DFT results

compound; functional; work function difference (TaP minus LaSn₃) [eV]
tetragonal TaP (001)/cubic LaSn₃ (100); r²SCAN+rVV10; 1.11